Computed values

According to r²SCAN+U, NaAc4Co3O12 [#204] has a Co 3d partial density of states at the Fermi level per eV per Co atom of 0.21, an Ac 6d partial density of states at the Fermi level per eV per Ac atom of 0.003, an Ac 5f partial density of states at the Fermi level per eV per Ac atom of 0.005 and an O 2p partial density of states at the Fermi level per eV per O atom of 0.084.
According to r2SCAN meta-GGA, TaTiC [#160] has an atomic volume of 14 Å^3/atom.
At the HSE06 hybrid DFT level, HgGa4P4Te [#160] ((0001) plane strained biaxially by -1.2%) shows a calculated direct gap Eg,dir of 0.386 eV, a strain energy of 3.343 meV/atom and an average in-plane stress (σxx + σyy)/2 (tensile > 0) of -2.010 GPa.
At the HSE06 hybrid DFT level, SrPbMnBr6 [#163] shows a calculated bandgap energy of 4.1 eV.
At the r2SCAN meta-GGA level, SnRuSbO6 [#102] (T = 300 K) shows a cutoff frequency for 50% of the phonon heat transport of 91 cm⁻¹ and a cutoff frequency for 90% of the phonon heat transport of 203 cm⁻¹.
According to r²SCAN+U, Al4Cr2O9 [#165] has an elastic tensor component C11 of 462 GPa, an elastic tensor component C12 of 163 GPa, an elastic tensor component C13 of 140 GPa, an elastic tensor component C33 of 439 GPa, an elastic tensor component C44 of 154 GPa and an elastic tensor component C14 of 8.9 GPa.
According to r²SCAN+U, Cu2FeScO4 [#164] has a Curie-Weiss temperature θCW of -84 K.
At the r²SCAN+rVV10 level, RbMoO3 [#221] shows a formation enthalpy of -2.2 eV/atom.
According to r2SCAN meta-GGA, HfVRu2 [#225] has an atomic volume of 15 Å^3/atom.
At the DD-RSH-CAM level, YAgTe2 [#12] shows a calculated bandgap energy of 1.7 eV.
According to r2SCAN meta-GGA, W on In's site in amorphous InGaZnO4 (mean over sites) (remark: the same calculation in HSE06 failed its lab check; a learned potential made the glass; only 2 of 6 sites gave a value) has a (+/2+) level relative to the valence band maximum of 1.89 eV and a (+/3+) level relative to the valence band maximum of 1.93 eV.
At the r²SCAN+rVV10 level, Bi3InSe6 [#36] shows a dNN(In–Se) of 2.55 Å and a dNN(Bi–Se) of 2.88 Å.
According to r²SCAN+U, FeGeF6 [#2] (T = 300 K) has a κL of 4.4 W m⁻¹ K⁻¹, an isotopically pure κph of 4.4 W m⁻¹ K⁻¹, a lattice thermal conductivity including grain-boundary scattering (100 nm grains) of 3.6 W m⁻¹ K⁻¹, a lattice thermal diffusivity of 1.6 mm²/s, a constant-volume volumetric heat capacity ρc_v of 2.75 MJ/(m³ K) and a heat-capacity-weighted anharmonic phonon linewidth as a percentage of frequency of 3.3.
According to Boltzmann equation in r²SCAN, OsSb4 [#12] has a wave-like tunneling fraction of the lattice thermal conductivity at room temperature from the Boltzmann transport equation with r2SCAN of 0.21 %, a κL,max/κL,min at room temperature (r2SCAN, BTE) of 1.55, a minimum principal component of κph(300 K) from the BTE at the r²SCAN level of 12.31 W m⁻¹ K⁻¹, a r2SCAN BTE mode-averaged phonon linewidth normalized by frequency at room temperature of 0.34 % and a Tr(κL)/3 (r2SCAN, T = 300 K) of 15.7 W m⁻¹ K⁻¹.
According to r²SCAN + SOC, Fe3Si [#223] has an orbital moment per Fe atom (M ∥ a) of 0.047 μ_B and an orbital moment per Si atom (M ∥ a) of 0.003 μ_B.
According to PET-OMat-S (machine-learned potential), Co3CuN [Pm-3m] has a minimum optical phonon frequency ω_min at the Γ point (imaginary modes negative) of 141.2 cm⁻¹.
According to r2SCAN meta-GGA, B3 BeS has a Raman shift of the strongest line of 564 cm⁻¹, an area percentage of the strongest Raman peak of 100, a Raman scattering efficiency of the most intense mode of 110 ×10⁻⁹ per cm per sr, a Raman efficiency summed over all modes of 110 ×10⁻⁹ per cm per sr and a mean ε∞ of 4.94.
At the r2SCAN meta-GGA level, Mg6Cu2Al [Immm] shows a Bader volume averaged over Mg sites of 8.4 Å^3, a Bader volume averaged over Cu sites of 37.5 Å^3 and a Bader volume averaged over Al sites of 45.6 Å^3.
At the r²SCAN with HSE06 band edges level, a V_Y center in fergusonite YTaO4 [#15] (in the growth environment that most promotes this defect) shows a defect formation energy of the +2 charge state for EF at the valence band edge of 3.83 eV, a defect formation energy of the -1 charge state for EF at the valence band edge of 7.97 eV, a defect formation energy of the -2 charge state for EF at the valence band edge of 9.19 eV and a defect formation energy of the -3 charge state for EF at the valence band edge of 10.57 eV.
According to r2SCAN meta-GGA, the (102) surface of Sc2CoIn [P4/mmm] (ending in Sc over CoIn) has a direction-averaged surface stress (tensile positive) of 2.2 N/m.
At the r2SCAN meta-GGA level, Ba5MgAg2 [#140] shows a net magnetic moment μ of 0.0 μ_B/atom.
At the DFT (PBEsol) level, Ni3InSn2 [P6/mmm] shows a ρ(300 K) of 8 micro-ohm cm.
According to r2SCAN meta-GGA, Sc3Ru3AlGe2 [#189] has an atomic volume of 16 Å^3/atom.
At the r2SCAN meta-GGA level, Ca4AlSi3 [Pmm2] shows a nearest-neighbour Si–Si distance of 2.47 Å, a dNN(Al–Si) of 2.51 Å, a dNN(Ca–Si) of 3.12 Å and a dNN(Ca–Al) of 3.15 Å.
At the r2SCAN meta-GGA level, SrZr2Pt2 [I4/mmm] shows an average imaginary part of the interband relative permittivity (800–2500 nm) of 28.
At the HSE06 hybrid DFT level, a Si_B center in NdGa3(BO3)4 [#155] (9e Wyckoff site, (x, y, z) = (0.44, 0, 0.5)) (remark: 4f levels left out) shows a (-/+) level relative to the valence band maximum of 4.95 eV and a (-/+) level's depth below the conduction band minimum of 1.69 eV.
According to HSE06 + SOC, p-type carriers in GaTaF6 [#225] has an absolute Seebeck coefficient S(T = 300 K) at doping level N = 1e+18 cm⁻³ of 628 uV/K, an absolute Seebeck coefficient S(T = 300 K) at doping level N = 1e+19 cm⁻³ of 430 uV/K, an absolute Seebeck coefficient S(T = 300 K) at doping level N = 1e+20 cm⁻³ of 238 uV/K and an absolute Seebeck coefficient S(T = 300 K) at doping level N = 1e+21 cm⁻³ of 87 uV/K.
According to PBEsol+DMFT, TaRh2Al [#123] has a maximum dynamically screened moment of a d shell in the paramagnetic state of 0.019 μ_B, a maximum short-time (τ = 0) d-shell moment of 1.186 μ_B and an effective mass enhancement of 1.040.
According to r²SCAN with HSE06's shift, amorphous ZTO (Zn:Sn = 52:48) (remark: a learned potential made the glass) has a RI at 633 nm of 2.076.
At the HSE06 hybrid DFT level, SrAg2PbS4 [#121] (-0.75% strain applied along the [100] axis) shows a calculated bandgap energy of 0.0 eV.
At the r²SCAN+D3(BJ)-ATM level, MgGa2HfO6 [R3] (-2.4% uniaxial strain along [11-20]) shows a mean high-frequency relative permittivity of 3.924 and an orientationally averaged refractive index in the long-wavelength limit of 1.981.
According to r²SCAN+rVV10, HfTeS [#156] has an E_exf of 18.3 meV/Å², an E_exf per atom of 76 meV/atom and a ΔV_vac across the monolayer of 0.03 eV.